{"formula": "film of indium niobate (010) on silica(001) (P4₁2₁2)", "xc": "r²SCAN+rVV10 with HSE06 band edges", "valence band discontinuity ΔEv (positive if higher in InNbO₄) [eV]": 0.24, "conduction band discontinuity ΔEc (positive if higher in InNbO₄) [eV]": -2.44}
{"formula": "film of tellurium dioxide (101) on selenium(101̄0)", "xc": "r²SCAN+rVV10 with HSE06 band edges", "valence band discontinuity ΔEv (positive if higher in TeO₂) [eV]": -1.48, "conduction band discontinuity ΔEc (positive if higher in TeO₂) [eV]": 1.07}
{"formula": "Fm-3m RbCl(110) on Fd-3m Si(110), fit 2", "xc": "r²SCAN+rVV10 with HSE06 band edges", "valence band discontinuity ΔEv (positive if higher in RbCl) [eV]": -4.02, "conduction band discontinuity ΔEc (positive if higher in RbCl) [eV]": 1.16}
{"formula": "film of RbLaSe₂(0001) on copper selenophosphate (010)", "xc": "r²SCAN+rVV10 with HSE06 band edges", "valence band discontinuity ΔEv (positive if higher in RbLaSe₂) [eV]": 0.800, "conduction band discontinuity ΔEc (positive if higher in RbLaSe₂) [eV]": 2.60}
{"formula": "film of magnesium aluminate (100) on calcium selenide (100)", "xc": "r²SCAN+rVV10 with HSE06 band edges", "valence band discontinuity ΔEv (positive if higher in MgAl₂O₄) [eV]": -2.50, "conduction band discontinuity ΔEc (positive if higher in MgAl₂O₄) [eV]": 1.93}
{"formula": "film of arsenic telluride (201) on tin dioxide (100)", "xc": "r²SCAN+rVV10 with HSE06 band edges", "valence band discontinuity ΔEv (positive if higher in As₂Te₃) [eV]": 3.08, "conduction band discontinuity ΔEc (positive if higher in As₂Te₃) [eV]": 0.891}
{"formula": "film of magnesium chloride (0001) on yttrium fluorosulfide (0001)", "xc": "r²SCAN+rVV10 with HSE06 band edges", "valence band discontinuity ΔEv (positive if higher in MgCl₂) [eV]": -2.24, "conduction band discontinuity ΔEc (positive if higher in MgCl₂) [eV]": 1.23}
{"formula": "C2/c SrGeO3(10-1) on Fm-3m PbSe(111)", "xc": "r²SCAN+rVV10 with HSE06 band edges", "valence band discontinuity ΔEv (positive if higher in SrGeO₃) [eV]": -3.77, "conduction band discontinuity ΔEc (positive if higher in SrGeO₃) [eV]": 1.19}
{"formula": "film of AlGa₃N₄(010) [wurtzite (11-20)] on barium peroxide (001)", "xc": "r²SCAN+rVV10 with HSE06 band edges", "valence band discontinuity ΔEv (positive if higher in AlGa₃N₄) [eV]": 1.18, "conduction band discontinuity ΔEc (positive if higher in AlGa₃N₄) [eV]": 1.06}
{"formula": "film of cesium sulfide (001) on silver gallium sulfide (110)", "xc": "r²SCAN+rVV10 with HSE06 band edges", "valence band discontinuity ΔEv (positive if higher in Cs₂S) [eV]": 0.447, "conduction band discontinuity ΔEc (positive if higher in Cs₂S) [eV]": 1.39}
{"formula": "film of MgBe₂N₂(0001) on zinc oxide (112̄0)", "xc": "r²SCAN+rVV10 with HSE06 band edges", "valence band discontinuity ΔEv (positive if higher in MgBe₂N₂) [eV]": 1.60, "conduction band discontinuity ΔEc (positive if higher in MgBe₂N₂) [eV]": 4.51}
{"formula": "film of magnesium silicon arsenide (110) on zinc germanium arsenide (110), fit 2", "xc": "HSE06 hybrid DFT", "remark": "this method missed its lab check", "valence band discontinuity ΔEv (positive if higher in MgSiAs₂) [eV]": -0.61, "conduction band discontinuity ΔEc (positive if higher in MgSiAs₂) [eV]": 0.09}
{"formula": "Fm-3m NaCl(100) on Fm-3m BaS(100)", "xc": "r²SCAN+rVV10 with HSE06 band edges", "valence band discontinuity ΔEv (positive if higher in NaCl) [eV]": -2.51, "conduction band discontinuity ΔEc (positive if higher in NaCl) [eV]": 1.11}
{"formula": "film of trigonal germanium dioxide (101̄0) on potassium phosphide (0001)", "xc": "r²SCAN+rVV10 with HSE06 band edges", "valence band discontinuity ΔEv (positive if higher in GeO₂) [eV]": -4.44, "conduction band discontinuity ΔEc (positive if higher in GeO₂) [eV]": 0.116}
{"formula": "film of AlInP₂(112) [zincblende (110)] on InGaAs₂(100) [zincblende (110)], fit 4", "xc": "r²SCAN+rVV10 with HSE06 band edges", "remark": "not checked against measurements", "valence band discontinuity ΔEv (positive if higher in AlInP₂) [eV]": -0.89, "conduction band discontinuity ΔEc (positive if higher in AlInP₂) [eV]": 0.74}
{"formula": "film of tetraindium triselenide (010) on cesium germanium iodide (112̄0)", "xc": "r²SCAN+rVV10 with HSE06 band edges", "valence band discontinuity ΔEv (positive if higher in In₄Se₃) [eV]": 0.645, "conduction band discontinuity ΔEc (positive if higher in In₄Se₃) [eV]": 0.200}
{"formula": "Fm-3m CaO(100) on P42/mmc PtS(001), fit 2", "xc": "r²SCAN+rVV10 with HSE06 band edges", "valence band discontinuity ΔEv (positive if higher in CaO) [eV]": -0.0451, "conduction band discontinuity ΔEc (positive if higher in CaO) [eV]": 3.70}
{"formula": "P-3m1 CaMg2Bi2(0001) on P-4m2 InGaAs2(001) [zincblende (100)], fit 2", "xc": "r²SCAN+rVV10 with HSE06 band edges", "valence band discontinuity ΔEv (positive if higher in CaMg₂Bi₂) [eV]": 0.397, "conduction band discontinuity ΔEc (positive if higher in CaMg₂Bi₂) [eV]": 0.408}
{"formula": "P4/nmm BiOBr(001) on Fd-3m Si(100)", "xc": "r²SCAN+rVV10 with HSE06 band edges", "valence band discontinuity ΔEv (positive if higher in BiOBr) [eV]": -3.02, "conduction band discontinuity ΔEc (positive if higher in BiOBr) [eV]": -1.35}
{"formula": "film of Si₃Ge(210) [diamond structure (310)] on barium magnesium niobate (011̄1)", "xc": "r²SCAN+rVV10 with HSE06 band edges", "valence band discontinuity ΔEv (positive if higher in Si₃Ge) [eV]": 3.27, "conduction band discontinuity ΔEc (positive if higher in Si₃Ge) [eV]": -0.165}
{"formula": "film of Ca₃AsN(100) on thallium iodide (001)", "xc": "r²SCAN+rVV10 with HSE06 band edges", "valence band discontinuity ΔEv (positive if higher in Ca₃AsN) [eV]": 2.59, "conduction band discontinuity ΔEc (positive if higher in Ca₃AsN) [eV]": 1.97}
{"formula": "Ibam SiS2(010) on I4/mcm AgAuF4(100)", "xc": "r²SCAN+rVV10 with HSE06 band edges", "valence band discontinuity ΔEv (positive if higher in SiS₂) [eV]": 0.27, "conduction band discontinuity ΔEc (positive if higher in SiS₂) [eV]": 1.84}
{"formula": "film of cubic zinc sulfide (110) on aluminum nitride (112̄0)", "xc": "r²SCAN+rVV10 with HSE06 band edges", "valence band discontinuity ΔEv (positive if higher in ZnS) [eV]": 0.690, "conduction band discontinuity ΔEc (positive if higher in ZnS) [eV]": -1.55}
{"formula": "film of magnesium germanium arsenide (110) on aluminum arsenide (110)", "xc": "r²SCAN+rVV10 with HSE06 band edges", "valence band discontinuity ΔEv (positive if higher in MgGeAs₂) [eV]": 0.273, "conduction band discontinuity ΔEc (positive if higher in MgGeAs₂) [eV]": -0.194}